Simulation summary

r2SCAN gives the (111) face of A15 vanadium-gallium (top layer half a plane of V, then Ga) a surface energy γ of 2.42 J/m2.